Calculated properties

r²SCAN predicts that RbAg$_2$CuS$_2$ (No. 139) has an enthalpy of formation of -0.44 eV atom⁻¹.

r2SCAN with HSE06 band edges predicts that a silicon dopant on a boron site (Si$_\text{B}$) in Ca$_4$LaO(BO$_3$)$_3$ (No. 8) (4b lattice site, (x, y, z) = (0.31, 0.2, 0.76), growth limit where this defect forms most easily) has a midgap formation energy of 0.74 eV.

r²SCAN predicts that Cu$_3$Sn(PO$_4$)$_4$ (No. 6) has a n(Cu 3d) per atom summed over filled states of 9.1, a normalized first moment of the occupied Cu 3d projected density of states about the VBM of -2.40 eV, a n(Sn 5s) per atom summed over filled states of 0.6, a normalized first moment of the occupied Sn 5s projected density of states about the VBM of -8.87 eV, a n(Sn 5p) per atom summed over filled states of 0.9 and a normalized first moment of the occupied Sn 5p projected density of states about the VBM of -6.24 eV.

PET-OMat-S (machine-learned potential) predicts that Ca8Zn3Ag (P422) (remark: doubtful: the cell and its end members may not have kept one structure) has an alloy formation enthalpy from the I4/mcm parent compounds Ca$_2$Ag and Ca$_2$Zn of 4.67 meV/atom.

r²SCAN gives TiMn$_6$Al$_5$ (No. 71) a crystal density of 4.98 g/cm3.

r2SCAN+U predicts that Li$_2$MnF$_5$ (No. 15) has a magnetic moment of 0.00 Bohr magnetons per atom.

r²SCAN predicts that ZrIn3 (Pm-3m) has an Im ε$_{inter}$ at ħω = 3 eV of 14 and an Im ε$_{inter}$ at ħω = 5 eV of 11.

r²SCAN predicts that CaLaCd$_4$ (No. 44) has an atomic volume of 26.9 Å³ per atom.